First-principles data

With r2SCAN, we obtain for CsSnF3 in R3m a cell volume (hexagonal axes, Z = 3) of 342.6 Å³.
With r2SCAN, we obtain for BaAu₂PbTe₄ in I222, no. 23 a cell volume V (Z = 2) of 572.6 Å³ and a volume per atom of 35.79 Å³.
With vdW-DF-cx, we obtain for perovskite potassium trifluoronickelate in Pm-3m, no. 221 a cell volume (Z = 1) of 63.90 Å³.
Calculations on FrCs3Pt2H4 in Amm2 with r2SCAN yield a conventional cell volume of 535.0 Å³ and a number of atoms in the cell of 20.
With r2SCAN+rVV10, we obtain for KSnClF₂ in P2₁/m, no. 11 a volume of the conventional unit cell of 226.3 Å³, a number of formula units Z of 2 and a volume per atom of 22.63 Å³.
Calculations on Cs₂PtAuF₆ in Fm-3m, no. 225 with CHGNet 0.3.0 (machine-learned potential) yield a cell volume V (40 atoms) of 788.9 Å³.
With HSE06, we obtain for Gd₃Ag₂Al in P4/mmm, no. 123 a volume of the conventional unit cell (6 atoms) of 148.9 Å³ and a volume per atom of 24.82 Å³.
With PET-OMat-S (machine-learned potential), we obtain for MgCd3SeSTe2 in Cm a volume of the unit cell of 497.6 Å³ and a number of atoms in the cell of 16.
With BLYP, we obtain for Ir₂MnAl in P4/mmm, no. 123 a volume of the unit cell of 58.48 Å³ and a number of atoms in the cell of 4.
With r2SCAN+rVV10, we obtain for Rb₃InS₃ in C2/m, no. 12 a unit cell volume (28 atoms) of 930.7 Å³.
With PBEsol, we obtain for CsW₂P₂ in I4/mmm, no. 139 a volume of the unit cell (10 atoms) of 222.8 Å³.
With rev-vdW-DF2, we obtain for Sc₂Ge₃S₆ in R3m, no. 160 a conventional cell volume (hexagonal axes, Z = 3) of 694.1 Å³.
With PBEsol, we obtain for NaAc₂FeSe₆ in Fm-3m, no. 225 a unit cell volume of 946.4 Å³, a number of formula units Z of 4 and a volume per atom of 23.66 Å³.
Calculations on rock-salt BaTe in Fm-3m with PBEsol yield a cell volume of 336.2 Å³ and a number of atoms in the cell of 8.
With r2SCAN+rVV10, we obtain for caesium silver indium chloride double perovskite in Fm-3m, no. 225 a conventional cell volume of 1133 Å³, a number of formula units Z of 4 and a volume per atom of 28.32 Å³.
Calculations on Ti₃Ru₄Cu in Pmmm, no. 47 with r2SCAN yield a conventional cell volume of 111.3 Å³ and a number of formula units Z of 1.